First-principles data

DFT (r2SCAN) gives Y$_4$GeBiSe$_2$ [#10] a DOS within ~0.4 eV of E$_F$ of 0.269 states/eV per atom.

r²SCAN+U gives U(PO$_4$)Cl [#63] a net magnetization of 0.29 μB per atom.

DFT (r2SCAN) gives TiVGeSi$_3$ [#151] a net magnetization of 0.00 μB per atom.

r²SCAN with HSE06 band edges predicts that a S-site vacancy in olivine-type calcium thiosilicate (Wyckoff 8d, x = 0.17, y = 0.54, z = 0.27) (remark: further charges may be stable) has an unpaired-spin count for q = +2 of 0.00, an unpaired-spin count for q = +1 of 1 and an unpaired-spin count for q = 0 of 0.00.

SevenNet-l3i5 (machine-learned potential) predicts that Y$_2$NOCl [#156] has an elastic constant C$_{44}$ of 25.29 GPa, a ν$_H$ of 0.330, a polycrystalline longitudinal sound velocity of 5.180 km s⁻¹, an aggregate shear-wave velocity V$_S$ of 2.610 km s⁻¹ and a Debye temperature Θ$_D$ from the average sound velocity of 331.8 K.

r²SCAN with HSE06 band edges predicts that the F self-interstitial in CaIn$_2$F$_8$ [#12] (under the most favorable growth conditions for the defect) has a defect formation energy with E$_F$ halfway between the VBM and CBM of 0.94 eV.

DFT (r2SCAN) gives ordered Cs$_{0.5}$Rb$_{0.5}$BrCl$_2$ [#166] an elastic constant C$_{33}$ of 39.81 GPa, an elastic constant C$_{44}$ of 5.19 GPa, a ν$_H$ of 0.291, a polycrystalline longitudinal sound velocity of 2.576 km s⁻¹, an aggregate shear-wave velocity V$_S$ of 1.399 km s⁻¹ and a Debye temperature Θ$_D$ from the average sound velocity of 146.1 K.

r²SCAN with HSE06 band edges predicts that interstitial O in La2ZnPtO6 [P21/c] (remark: further charges may be stable) has a ZPL for capture of a valence-band hole (initial charge state -2) of 1.95 eV and a classical hole capture barrier (q = -2) of 0.21 eV.

DFT (r2SCAN) predicts that Nb$_2$MoSn [#131] has an elastic stiffness C11 of 331 GPa, an elastic stiffness C12 of 126 GPa, an elastic stiffness C13 of 108 GPa, an elastic stiffness C33 of 377 GPa, an elastic stiffness C44 of 74.8 GPa and an elastic stiffness C66 of 59.6 GPa.

DFT (r2SCAN) predicts that TiTa6Nb5 [Immm] has an average atomic basin volume of titanium from Bader analysis of 11.4 Å³, an average atomic basin volume of tantalum from Bader analysis of 19.2 Å³ and an average atomic basin volume of niobium from Bader analysis of 17.7 Å³.

r²SCAN+U shifted to the HSE06 gap gives CeNi$_2$F$_8$ [#12] a calculated onset–gap separation (E$_{onset}$ − E$_{gap}$) of 0.20 eV, a direct absorption edge (α = 10 μm⁻¹) of 2.80 eV, a direct-transition absorption coefficient α(589 nm) of 0.34 per μm and an ideal solar cell efficiency η (thickness L = 0.5 μm, direct absorption) of 17.0 %.

DFT (r2SCAN) gives the Ca$_3$Pd$_2$O$_6$ (11$\bar{1}$) surface [#15] an E$_{vac}$ − E$_{VBM}$ of 3.90 eV.

DFT (r2SCAN) gives Sc$_2$MgAu [#123] an absorption cross section per unit volume of a small sphere in water from 400 to 700 nm of 24 μm²/μm³ and an absorption cross section per unit volume of a small sphere in water from 700 to 1350 nm of 6.3 μm²/μm³.

DFT (r2SCAN) gives a C–Y defect pair (C$_{\mathrm{Al}}$–Y$_{\mathrm{Al}}$) in alpha-alumina (remark: C_Al–Y_Al(-4) has rearranged away from the named sites; the host may rearrange around C_Al–Y_Al(-4); C_Al–Y_Al(-5) can rearrange into a lower defect; C_Al–Y_Al(-5) has rearranged away from the named sites; the host may rearrange around C_Al–Y_Al(-5); C_Al–Y_Al(-5) may not be converged) a (4-/5-) level relative to the valence band maximum of 6.06 eV.

r²SCAN+rVV10 with HSE06 band edges predicts that an Al-for-Mg substitution in ordered Mg$_{0.5}$Cd$_{0.5}$Se [#156] (under the most favorable growth conditions for the defect) has a defect formation energy with E$_F$ halfway between the VBM and CBM of -0.29 eV.

r²SCAN+U predicts that KFe(NO3)(PO4) [P-1] has a calculated direct band gap of 2.86 eV.

Eliashberg theory (on r²SCAN's linear response, with PBEsol's spin-orbit correction) predicts that Sc$_5$Sb$_4$S [#139] has a Sommerfeld coefficient γ (r2SCAN, SOC-corrected where applicable) of 9.54 mJ/(mol K²), an anisotropic Migdal–Eliashberg critical temperature T$_c$ (r²SCAN, SOC-corrected where applicable) of 7.8 K, an electron-phonon mass enhancement parameter λ of 0.57, an isotropic Migdal–Eliashberg critical temperature of 1.1 K, a superconducting gap variation across the Fermi surface (r2SCAN, SOC-corrected where applicable) of 396 % and a London magnetic penetration depth of the defect-free crystal (r2SCAN plus any SOC correction) of 94 nm.

r²SCAN+rVV10 predicts that CsH$_4$I$_3$ [#12] has a formation enthalpy of -0.45 eV per atom.

hybrid DFT (HSE06) predicts that monoclinic Br6KRb2Y [P21/c] has a calculated direct band gap of 5.86 eV, a calculated band gap in the presence of spin-orbit coupling of 5.68 eV and a calculated direct band gap with SOC of 5.68 eV.

r²SCAN+rVV10 predicts that Ca2PbSnTe4 [P4/mmm] has a density ρ of 5.81 g/cm³, a decomposition energy (negative if stable) of 10 meV atom⁻¹ and a crystal binding energy relative to isolated atoms of 3.75 eV per atom.

DFT (r2SCAN) predicts that CuPdTeO$_6$ [#15] (300 K) has a phononic part of the thermal conductivity for heat flow along the crystallographic a axis of 13 W/(m·K), a lattice thermal conductivity κ$_l$ in the b direction of 14 W/(m·K) and a LTC along the c-axis of 6.1 W/(m·K).

r²SCAN + spin-orbit coupling gives Y$_2$Co$_7$B$_3$ [#191] a total spin magnetisation (μ₀M_spin) of 0.48 T. Measurements on Y2Co7B3 (P6/mmm) find a saturation moment per atom of 0.11 μB.

r²SCAN + spin-orbit coupling gives electrons in PrBr3 [P63/m] a Seebeck coefficient at 900 K and a carrier concentration of 1e+18 cm⁻³ of -747 μV K⁻¹, a Seebeck coefficient at 900 K and a carrier concentration of 1e+19 cm⁻³ of -549 μV K⁻¹, a Seebeck coefficient at 900 K and a carrier concentration of 1e+20 cm⁻³ of -355 μV K⁻¹ and a Seebeck coefficient at 900 K and a carrier concentration of 1e+21 cm⁻³ of -186 μV K⁻¹.

r²SCAN+rVV10 predicts that Rb3Li2PbCl9 [P-3m1] has a calculated direct band gap of 0.73 eV and a calculated band gap in the presence of spin-orbit coupling of 0.74 eV.